DFT results

Pm-3m NdHg(111) on P3121 GaPO4(0001) | r2SCAN+rVV10 | minimum interfacial distance 2.26 Å | interfacial dipole shift -0.854 eV
P3̄m1 dititanium oxide (0001)/R3̄c gallium oxide (0001) | r2SCAN+rVV10 | minimum interfacial distance 2.12 Å | interfacial dipole shift 1.23 eV
Fm3̄m terbium arsenide (100)/Pmc2₁ ScAlN₂(110) [wurtzite (10-10)] | r2SCAN+rVV10 | minimum interfacial distance 2.34 Å | interfacial dipole shift 0.94 eV
R3̄c titanium(III) oxide (0001)/C2/m manganese phosphorus trisulfide (001) | r2SCAN+rVV10 | minimum interfacial distance 2.34 Å | interfacial dipole shift -1.03 eV
Pm3̄m ruthenium aluminide (110)/F4̄3m zinc sulfide (110) | r2SCAN+rVV10 | minimum interfacial distance 2.32 Å | interfacial dipole shift 0.325 eV
Fm3̄m niobium nitride (100)/Fm3̄m sodium sulfide (110) | r2SCAN+rVV10 | minimum interfacial distance 2.46 Å | interfacial dipole shift 0.67 eV
Fm3̄m iridium(111)/Fm3̄m lithium hydride (100) | r2SCAN+rVV10 | minimum interfacial distance 1.67 Å | interfacial dipole shift 3.95 eV
R-3c LaAlO3(01-12) on Cmc21 SrBi2Ta2O9(100) | r2SCAN+rVV10 | minimum interfacial distance 2.13 Å
P4̄2₁c tetrapalladium sulfide (110)/P3̄m1 CaMg₂Bi₂(101̄1) | r2SCAN+rVV10 | minimum interfacial distance 2.56 Å
Pm3̄m ErMg(100)/Aea2 Si₂CN₄(100) | r2SCAN+rVV10 | minimum interfacial distance 2.19 Å | interfacial dipole shift -1.06 eV
P6₃/mmc tantalum disulfide (0001)/R3̄m sodium bifluoride (011̄2) | r2SCAN+rVV10 | minimum interfacial distance 3.02 Å | interfacial dipole shift -0.00676 eV
Fm3̄m zirconium carbide (100)/Pbam Bi₂Al₄O₉(010) | r2SCAN+rVV10 | minimum interfacial distance 2.28 Å | interfacial dipole shift 0.332 eV
Pm3̄m MgPd(110)/P31c silicon nitride (101̄0) | r2SCAN+rVV10 | minimum interfacial distance 1.99 Å | interfacial dipole shift -1.15 eV
R3̄c lanthanum aluminate (101̄4)/P3₂21 silica(101̄0) | r2SCAN+rVV10 | minimum interfacial distance 1.60 Å
P6₃/mmc thallium(101̄0)/R3̄m cadmium chloride (0001), fit 2 | r2SCAN+rVV10 | minimum interfacial distance 3.55 Å | interfacial dipole shift -0.393 eV
Pa-3 PdAs2(110) on Fm-3m NaH(100) | r2SCAN+rVV10 | minimum interfacial distance 1.68 Å | interfacial dipole shift 1.69 eV
Fd3̄m zinc gallate (100)/F4̄3m zinc telluride (100), fit 2 | r2SCAN+rVV10 | minimum interfacial distance 1.98 Å | interfacial dipole shift 0.899 eV
Im-3m Nb(100) on P42/mnm MgF2(100), fit 3 | r2SCAN+rVV10 | minimum interfacial distance 2.28 Å | interfacial dipole shift -0.274 eV
P6₃/mmc praseodymium(0001)/P3̄m1 lanthanum oxide (0001) | r2SCAN+rVV10 | minimum interfacial distance 2.37 Å | interfacial dipole shift 1.31 eV
Pnnm iron diarsenide (101)/Fd3̄m magnesium aluminate (100) | r2SCAN+rVV10 | minimum interfacial distance 1.97 Å
Pm3̄m TbHg(110)/Fm3̄m barium fluoride (111), fit 2 | r2SCAN+rVV10 | minimum interfacial distance 2.15 Å | interfacial dipole shift 1.49 eV
Pm-3m PdCu3(100) on I4/mmm BaO2(001) | r2SCAN+rVV10 | minimum interfacial distance 2.02 Å | interfacial dipole shift -0.148 eV
P6₃/mmc Ta₄AlC₃(0001)/Fm3̄m magnesium germanide (111) | r2SCAN+rVV10 | minimum interfacial distance 2.74 Å | interfacial dipole shift 2.29 eV
Fm3̄m tantalum carbide (100)/P6₃/mmc molybdenum ditelluride (0001) | r2SCAN+rVV10 | minimum interfacial distance 3.07 Å | interfacial dipole shift -0.572 eV
Im3̄m tungsten(100)/Cmcm titanium disilicide (010) | r2SCAN+rVV10 | minimum interfacial distance 2.45 Å
Pnma Cr3C2(001) on Fm-3m K2Te(110) | r2SCAN+rVV10 | minimum interfacial distance 2.71 Å | interfacial dipole shift 2.85 eV
Pmmn ruthenium diboride (110)/Pnma strontium stannate (001) | r2SCAN+rVV10 | minimum interfacial distance 1.42 Å | interfacial dipole shift 0.936 eV
Pm-3m Ni3Ge(100) on P-3m1 Hf2N2S(01-11) | r2SCAN+rVV10 | minimum interfacial distance 1.94 Å | interfacial dipole shift 0.74 eV
P3̄m1 tantalum hemicarbide (0001)/P6₃mc aluminum nitride (0001)A, fit 2 | r2SCAN+rVV10 | minimum interfacial distance 2.07 Å | interfacial dipole shift 0.102 eV
P-43m Cu3NbSe4(110) on Pnma YScO3(001) | r2SCAN+rVV10 | minimum interfacial distance 1.89 Å
Fm3̄m lead(100)/Cmce BaB₂Se₆(001) | r2SCAN+rVV10 | minimum interfacial distance 3.40 Å | interfacial dipole shift -0.283 eV
P4/mbm V3B2(110) on P-3m1 CaMg2N2(0001) | r2SCAN+rVV10 | minimum interfacial distance 1.75 Å | interfacial dipole shift 2.02 eV